r2SCAN+U gives BaNbO6U (P-31c) a calculated band gap of 2.09 eV.
HISS gives Ag2HgSnS4 (I-42m) (-0.5% uniaxial strain along [001]) a calculated band gap of 1.54 eV. In the lab, unstrained Ag2HgSnS4 (wurtzite-stannite, Pmn21) shows a band gap of 1.32 eV.
r2SCAN+rVV10 predicts that AlClSe (C2/m) has a calculated band gap of 3.77 eV.
DFT (r2SCAN) predicts that Ba3Hg10In (Immm) has a calculated band gap of 0.00 eV.
hybrid DFT (HSE06) gives Br6SrTh (Pmma) a calculated band gap of 3.81 eV.
DFT (PBEsol) predicts that BiNa3Se4 (Cmmm) has a calculated band gap of 0.00 eV.
hybrid DFT (HSE06) predicts that matlockite-type ClOTb (remark: 4f levels left out) has a calculated band gap of 6.42 eV.
hybrid DFT (HSE06) predicts that ClI2Sb (P-1) has a calculated band gap of 2.88 eV.
HSEsol predicts that CoHf2N (Cmcm) (-0.8% uniaxial strain parallel to [010]) has a calculated band gap of 0.00 eV.
hybrid DFT (HSE06) predicts that CaCeO2Te (I4mm) has a calculated band gap of 1.09 eV.
DFT (r2SCAN) predicts that Li4ZnSeO6 (C2) has a calculated band gap of 2.87 eV.
revPBE+D3 gives cotunnite-type BaBr2 a calculated band gap of 4.42 eV.
hybrid DFT (HSE06) predicts that CaLa2O4 (Cmcm) has a calculated band gap of 4.16 eV.
DD-r2SCANH predicts that O4ScTa (P2_12_12) has a calculated band gap of 5.35 eV.
hybrid DFT (HSE06) gives Cs3FeSe3 (Cmce) a calculated band gap of 2.41 eV.
r2SCAN+U predicts that FeO5SbSr (P-1) has a calculated band gap of 2.93 eV.
vdW-DF-cx gives Bi4SrZn5 (P-3m1) a calculated band gap of 0.00 eV.
PBE0 predicts that RbAsH2 (Cm) (on the lattice of CsAsH2) has a calculated band gap of 2.83 eV.
hybrid DFT (HSE06) predicts that Ga4LiO8V (C2/m) has a calculated band gap of 2.86 eV.
N12 gives Au2FeO8Ru (I-4) a calculated band gap of 0.00 eV.
DFT (r2SCAN) predicts that MgAg4 (C2/m) has a calculated band gap of 0.00 eV.
HSE06+D3 predicts that H2O (C222_1) has a calculated band gap of 6.89 eV. As measured, H2O (ice, P63/mmc) has an optical gap of 7.4 eV (ultraviolet absorption edge).
r2SCAN+rVV10 predicts that CaCl6RbSc (P-31c) has a calculated band gap of 4.73 eV.
hybrid DFT (HSE06) predicts that Ba2Cl2O2Zn (Cmce) has a calculated band gap of 4.49 eV.
hybrid DFT (HSE06) predicts that Sc2Se4Sr (Fd-3m) (in the unit cell of SrLu2Se4) has a calculated band gap of 2.70 eV.
PBEsol+DMFT predicts that ScNb2Al4 (I4/mmm) has a calculated band gap of 0.00 eV.
B3PW91 gives ScBiO3 (Cc) (-0.75% uniaxial strain along [001]) a calculated band gap of 4.15 eV.
G0W0 with spin-orbit coupling predicts that GeMg4O8Si (F-43m) has a calculated band gap of 7.44 eV.
DFT (PBEsol) predicts that Ga7P4Sb3 (R3m) ((11-20) plane strained biaxially by -0.75%) has a calculated band gap of 0.00 eV.
hybrid DFT (HSE06) gives Co2Mg2Pb (P4/mbm) (remark: doubtful: the cell isn't fully relaxed) a calculated band gap of 0.00 eV.
hybrid DFT (HSE06) gives PuSc2Se6Tl3 (C2/m) a calculated band gap of 1.50 eV.
hybrid DFT (HSE06) gives C16H26B2N2O8 (P1) a calculated band gap of 5.21 eV.